First-principles data

MoAg55Al8 in P4/mmm; revTPSS; unit-cell volume (64 atoms) 1052 Å³; volume per atom 16.43 Å³
Mn2Pd5Ge in P4/mmm; PBE; unit-cell volume (8 atoms) 120.1 Å³
AlIn3S4Se2 in Cm; optB88-vdW; unit-cell volume 587.3 Å³; number of atoms in the cell 20
Tc3CO in P-3m1; r²SCAN; unit-cell volume (Z = 2) 116.5 Å³; volume per atom 11.65 Å³
TiFe2Ga5 in I4/mmm; PBEsol; unit-cell volume 217.5 Å³; number of formula units Z 2
V3Tc2F15 in P1; r²SCAN+U; unit-cell volume (Z = 1) 259.4 Å³; volume per atom 12.97 Å³
KRhTe2 in R-3m; PBEsol0; unit-cell volume (hexagonal axes, 12 atoms) 324.4 Å³; volume per atom 27.04 Å³
LaPtSb in P63/mmc; mBEEF; unit-cell volume (6 atoms) 150.0 Å³; volume per atom 25.01 Å³
CsLaO2 in P4mm; PBE (remark: doubtful: it relaxed to a cell whose proportions differ from the given one's by over 8%); unit-cell volume 100.7 Å³; number of atoms in the cell 4; volume per atom 25.16 Å³
Ba2Ir3Pt in R-3m; PET-OMat-S (machine-learned potential); unit-cell volume (hexagonal axes) 380.6 Å³; number of atoms in the cell 18
Pb3ZrTi2O9 in Pmm2; PET-OMat-S+D3(BJ) (machine-learned potential); unit-cell volume 203.1 Å³; number of formula units Z 1
AuCd2AlS4 in I-42m; r²SCAN+rVV10+SOC; unit-cell volume 362.4 Å³; number of formula units Z 2